Simulation summary

Crystal, System, Functional, Remark, Energy of mixing from WS2 and WSe2 as such sheets [meV/atom]
S2Se4W3, 2D form, SevenNet-0 (machine-learned potential), doubtful: the cell and its end members may not have kept one structure, 0.708